Q: What does DFT-r2SCAN give for Ba<sub>2</sub>NbMoN<sub>5</sub> [No. 36]?
A: The Bader partial charge averaged over Ba sites is 1.48 e, the Bader partial charge averaged over Nb sites is 2.26 e, the Bader partial charge averaged over Mo sites is 2.14 e and the Bader partial charge averaged over N sites is -1.47 e.

Q: What does DFT-HSE06 give for TiIrGe [No. 187] (-0.75% [0001] uniaxial strain) (remark: without LO-TO splitting)?
A: The maximum zone-center phonon frequency (no LO-TO splitting) is 267 cm-1.

Task: estimate the DFT-r2SCAN result for Li3US4 [I4/mmm].
Answer: Bader partial charge averaged over Li sites 0.90 e, Bader partial charge averaged over U sites 2.17 e and Bader partial charge averaged over S sites -1.22 e

Q: What does PBE0 give for a defect pair of a gallium substitutional on silicon and a carbon substitutional on silicon in low quartz (silica) (remark: the host may rearrange around C_Si–Ga_Si(+1))?
A: The transition level ε(+/0) measured from the VBM is 0.84 eV.

Q: What does DFT-r2SCAN give for gadolinium zinc aluminum sulfide (Gd3ZnAlS7) [No. 173] (at 300 K)?
A: The κ<sub>L</sub> is 1.5 W/m-K, the isotopically pure lattice thermal conductivity is 1.5 W/m-K, the lattice thermal conductivity κ<sub>L</sub> for 100 nm grains is 1.1 W/m-K, the lattice thermal diffusivity α<sub>L</sub> is 0.84 mm²/s, the volumetric heat capacity at constant volume is 1.75 MJ/(m³ K) and the heat-capacity-weighted phonon–phonon linewidth in per cent of frequency is 2.0.

Q: What does r²SCAN with spin–orbit coupling give for mobile electrons in Ag<sub>3</sub>SiP<sub>7</sub> [No. 11] (remark: The undoped crystal's own electrons and holes change the coefficient by 10 μV/K or more up to 10¹⁸ per cm³ at 600 K and up to 10¹⁹ at 900 K, and the second set's often at heavier doping and lower temperature too. Those values hang on the gap, and on giving electrons and holes the same relaxation time. r2SCAN usually makes a gap too narrow. HSE06 gives these bands a gap of 0.96 eV)?
A: The absolute Seebeck coefficient S(T = 300 K) at doping level N = 1e+18 cm⁻³ is -460 μV K⁻¹, the absolute Seebeck coefficient S(T = 300 K) at doping level N = 1e+19 cm⁻³ is -269 μV K⁻¹, the absolute Seebeck coefficient S(T = 300 K) at doping level N = 1e+20 cm⁻³ is -121 μV K⁻¹ and the absolute Seebeck coefficient S(T = 300 K) at doping level N = 1e+21 cm⁻³ is -32 μV K⁻¹.

Task: estimate the DFT-r2SCAN result for Ba<sub>2</sub>AgAl<sub>3</sub> [No. 8].
Answer: imaginary part of the interband dielectric function at 0.5 eV 43, imaginary part of the interband dielectric function at 0.75 eV 33, imaginary part of the interband dielectric function at 1 eV 22, imaginary part of the interband dielectric function at 1.25 eV 18, imaginary part of the interband dielectric function at 1.5 eV 16 and imaginary part of the interband dielectric function at 2 eV 15

Q: What does DFT-HSE06 give for the (10-11) surface of Mn2Fe(CN)6 [P-31m] (ending in half a plane of N over C, half a plane of N and MnC, from the bulk band edges)?
A: The surface EA is 4.63 eV.